Simulation summary

- WSeTe [C2/m], C2/m order with 55% unlike pairs: rev-vdW-DF2 energy relative to the C2/m order with 65% unlike pairs -1.106 meV/atom